Calculated properties

Task: estimate the GFN1-xTB (tight binding) result for Al₄InP₄N [Imm2, orthorhombic].
Answer: cell volume V (20 atoms) 409.1 Å³

Q: What does r2SCAN meta-GGA give for Ti2FeHg [P4/nmm]?
A: The cell volume V is 130.5 Å³, the number of atoms in the cell is 8 and the volume per atom is 16.31 Å³.

Q: What does r2SCAN meta-GGA give for In₄Ag₂Au [C2/m, monoclinic]?
A: The cell volume V (14 atoms) is 313.8 Å³.

Task: estimate the DFT-LDA result for GeSiO₄ [Cmmm, orthorhombic].
Answer: cell volume V 100.9 Å³, number of formula units Z 2 and volume per atom 8.405 Å³

Q: What does r2SCAN meta-GGA give for beryllium telluride [F-43m, cubic]?
A: The cell volume V is 181.6 Å³, the number of atoms in the cell is 8 and the volume per atom is 22.70 Å³.

Task: estimate the MACE-MPA-0 (machine-learned potential) result for LaYRu4As4 [C2/m].
Answer: cell volume V 366.7 Å³, number of atoms in the cell 20 and volume per atom 18.33 Å³

Task: estimate the DFT-LDA result for GaCuZn₂Se₄ [Fmm2, orthorhombic].
Answer: cell volume V (32 atoms) 702.3 Å³ and volume per atom 21.95 Å³

Task: estimate the HSE06 hybrid DFT result for AlGa₂As₃ [F222, orthorhombic].
Answer: cell volume V 445.5 Å³ and number of formula units Z 4

Task: estimate the PET-OMAD-S+D3(BJ) (machine-learned potential) result for C₆H₃Cl₃ [C2/c, monoclinic].
Answer: cell volume V 660.8 Å³, number of atoms in the cell 48 and volume per atom 13.77 Å³

Task: estimate the TM result for NiCuW₂ [P4/mmm, tetragonal].
Answer: cell volume V 53.42 Å³ and number of formula units Z 1

Q: What does r2SCAN meta-GGA give for La4Y2Sb3P [Amm2]?
A: The cell volume V is 605.8 Å³ and the number of atoms in the cell is 20.

Task: estimate the DFT (PBEsol) result for GaIn₃N₄ [Cm, monoclinic].
Answer: cell volume V 230.5 Å³ and number of formula units Z 2

Q: What does r2SCAN+rVV10 give for Sr3MgSi2O8 [C2/c]?
A: The cell volume V is 707.8 Å³ and the number of formula units Z is 4.

Task: estimate the r2SCAN meta-GGA result for BaMgBiBr [R-3m].
Answer: cell volume V (hexagonal axes) 865.2 Å³ and number of formula units Z 6

Task: estimate the HSE06+D3(BJ) result for As3S3O2 [I4/mmm].
Answer: cell volume V (32 atoms) 488.1 Å³

Q: What does LAK give for WTa₂Si₃C₆ [P3m1, trigonal]?
A: The cell volume V is 146.3 Å³ and the number of atoms in the cell is 12.

Q: What does rVV10 give for ZnCdAt4 [P2/m]?
A: The cell volume V is 226.0 Å³ and the number of formula units Z is 1.

Q: What does DFT (PBEsol) give for Al3GaPAsSb2 [Amm2]?
A: The cell volume V is 402.9 Å³ and the number of formula units Z is 2.

Q: What does PET-OMAD-S (machine-learned potential) give for SnPtYLi [F-43m, cubic]?
A: The cell volume V is 295.4 Å³ and the number of atoms in the cell is 16.

Task: estimate the DFT (PBE) result for SnCu₄As₄ [P-43m, cubic].
Answer: cell volume V 192.5 Å³, number of formula units Z 1 and volume per atom 21.39 Å³

Q: What does r2SCAN+D4 give for Bi₂S₂Te [I4/mmm, tetragonal]?
A: The cell volume V (Z = 2) is 274.5 Å³.

Q: What does MACE-MPA-0 (machine-learned potential) give for Ba3Au2Zn2P4 [P-3m1]?
A: The cell volume V (11 atoms) is 270.9 Å³.

Task: estimate the SevenNet-0+D3(BJ) (machine-learned potential) result for BeCd2Te3 [P3m1].
Answer: cell volume V 357.8 Å³ and number of atoms in the cell 12

Q: What does r2SCAN meta-GGA give for V₃GeN₂ [P6₃/mmc, hexagonal] (remark: doubtful: a missing or small moment may come from starting with too little spin, or none)?
A: The cell volume V is 127.3 Å³ and the number of formula units Z is 2.

Q: What does r2SCAN meta-GGA give for ordered Mg₀.₂Zn₀.₈S₀.₆Se₀.₄ [R3m, rhombohedral]?
A: The cell volume V (hexagonal axes) is 642.5 Å³, the number of atoms in the cell is 30 and the volume per atom is 21.42 Å³.

Q: What does DFT (PBE) give for thallous chromate [Fddd, orthorhombic]?
A: The cell volume V (Z = 8) is 1129 Å³.

Task: estimate the r2SCAN+rVV10 result for Zn₃TeSe₂ [Cc, monoclinic].
Answer: cell volume V 581.5 Å³ and number of atoms in the cell 24

Q: What does r2SCAN meta-GGA give for RuW₂Ti₃ [P4/mmm, tetragonal]?
A: The cell volume V is 92.21 Å³, the number of formula units Z is 1 and the volume per atom is 15.37 Å³.

Task: estimate the r2SCAN meta-GGA result for TiAc₂Ge₂O₉ [I222, orthorhombic].
Answer: cell volume V 753.8 Å³ and number of atoms in the cell 56

Task: estimate the revPBE result for K₅NI₂ [P4/mmm, tetragonal].
Answer: cell volume V (Z = 1) 325.9 Å³ and volume per atom 40.73 Å³

Task: estimate the DFT-LDA result for NaMgBO3 [P-1].
Answer: cell volume V 121.8 Å³, number of atoms in the cell 12 and volume per atom 10.15 Å³

Q: What does PBE0 give for cubic perovskite strontium germanate?
A: The cell volume V is 54.70 Å³, the number of formula units Z is 1 and the volume per atom is 10.94 Å³.